Formula & Space group & System & Functional & Remark & Conduction band minimum below the vacuum level [eV] \\
\hline
orthorhombic bismuth vanadium tetraoxide & - & (010) surface plane, terminated by 2 O over Bi, from the bulk band edges & HSE06 & - & 4.5 \\
cobaltous chromate & Cmcm, No. 63 & (110) surface plane, t$_{film}$ = 4.5 Å & HSE12s & doubtful: this k-mesh is coarse for a metal & 5.5 \\
Rb$_2$Be$_2$Si$_2$O$_7$ & Pnn2, No. 34 & (010) surface plane, terminated by Si over Be$_2$O$_6$, from the bulk band edges & HSE06 & - & 1.1 \\
aluminium orthovanadate & C2/m, No. 12 & (010) surface plane, terminated by AlVO$_4$ over AlVO$_4$, from the bulk band edges & r²SCAN & - & 4.9 \\
Ba$_2$Cu$_2$O$_3$ & C2/m, No. 12 & (100) surface plane, t$_{film}$ = 19.4 Å & r²SCAN & - & 1.4 \\
Sc$_2$IrO$_6$ & P4$_2$/mnm, No. 136 & (001) surface plane, terminated by Sc over 2 O, from the bulk band edges & HSE06 & - & 3.5 \\
Y$_3$AsO$_6$ & Cmc2$_1$, No. 36 & (110) surface plane, terminated by O over As, from the bulk band edges & r²SCAN & - & 1.4 \\
Bi$_2$OSe$_2$ & P4/nmm, No. 129 & (001) surface plane, terminated by Se over Bi, from the bulk band edges & HSE06 & - & 4.5 \\
NiCrO4 & Cmcm & (110) surface, ending in O over Cr and 2 O, from the bulk band edges & HSE06 & - & 6.9 \\
BiGa$_2$S$_4$ & P4/nnc, No. 126 & (100) surface plane, terminated by 2 S over BiGa$_2$, from the bulk band edges & r²SCAN & - & 3.9 \\
groatite (NaCaMn2(HPO4)2(PO4)) & - & (110) surface, O termination above O and MnH2O, from the bulk band edges & HSE06 & - & 1.8 \\
K$_6$Co$_2$O$_5$ & P4$_2$/mnm, No. 136 & (110) surface plane, terminated by K over CoO$_2$, from the bulk band edges & r2SCAN+U & The ionisation energy lies outside the usual range, so it may be wrong & -0.3 \\
RbC$_2$N$_7$O$_6$ & P$\bar{1}$, No. 2 & (010) surface plane, terminated by O over O and N, from the bulk band edges & r²SCAN & - & 4.7 \\
Ag$_2$GaBS$_4$ & I$\bar{4}$, No. 82 & (110) surface plane, terminated by S over AgGa, from the bulk band edges & r²SCAN & - & 3.8 \\
Cu$_4$In$_3$AlSe$_8$ & P1, No. 1 & (001) surface plane, terminated by Se over In and Se, from the bulk band edges & r²SCAN & - & 4.8 \\
TiGeTe$_6$ & C2/m, No. 12 & 2D form, 2-layer stack & optB86b-vdW & - & 4.6 \\
Sr$_2$Ga$_2$S$_5$ & Pbca, No. 61 & (100) surface plane, terminated by a half-occupied layer of Sr$_2$S$_2$ over Ga, S, S, Ga, S, Sr$_2$S$_2$, S, Ga, S, S, Ga, Sr$_2$S$_2$ and Ga, from the bulk band edges & HSE06 & - & 1.5 \\
Gd$_5$Y$_{11}$O$_{24}$ & P1, No. 1 & (001) surface plane, terminated by GdO$_3$ over Gd$_2$YO$_3$, from the bulk band edges & r²SCAN & - & 0.5 \\
InGaVF$_6$ & P312, No. 149 & (11$\bar{2}$0) surface plane, terminated by F over F, F and InGaV, from the bulk band edges & r2SCAN+U & - & 2.5 \\
B5N4P & I-4 & (100) surface, 9.0 Å film & r2SCAN+D4 & - & 3.6 \\
barium triselenide & P$\bar{4}$2$_1$m, No. 113 & (101) surface plane, terminated by Se over Ba, Se and Se, from the bulk band edges & r2SCAN+rVV10 & - & 3.5 \\
Cs4RuO4 & I4/m & (001) surface, 8.8 Å film & r2SCAN+D3(BJ)-ATM & not the ground state & 1.6 \\
Cu2In2Se3S & C2 & (001) surface, ending in Se over In, from the bulk band edges & HSE06 & - & 4.8 \\
titanium triselenide & P2$_1$/m, No. 11 & (10$\bar{1}$) surface plane, terminated by Se over 2 Se, from the bulk band edges & r2SCAN+rVV10 & - & 4.7 \\
InAlSe$_2$ & C2/c, No. 15 & (001) surface plane, t$_{film}$ = 7.4 Å & r²SCAN & - & 3.5 \\
Sr3MgPtO6 & R-3c & (10-11) surface, ending in Sr over O, from the bulk band edges & HSE06 & - & 0.3 \\
CaAl2O(BO3)2 & R-3c & (0001) surface, ending in half a plane of Ca over O3B, from the bulk band edges & r²SCAN & - & -0.3 \\
olivine-type LiMgAsO$_4$ & - & (010) surface plane, terminated by a half-occupied layer of Li over O, from the bulk band edges & HSE06 & - & 2.5 \\
Hg$_2$Zn$_2$SeTe$_3$ & P3m1, No. 156 & (11$\bar{2}$0) surface plane, t$_{film}$ = 4.4 Å & r2SCAN+D3(BJ) & - & 3.4 \\
CsHgTlCl6 & P312 & (11-20) surface, 3.4 Å film & HSE06 & - & 3.7 \\
CdZnTe$_2$ & P3m1, No. 156 & (10$\bar{1}$0) surface plane, terminated by CdTe over ZnTe, from the bulk band edges & HSE06 & - & 3.8 \\
Y3BiO3 & C2/m & (100) surface, ending in O over YBi, from the bulk band edges & r²SCAN & - & 2.1 \\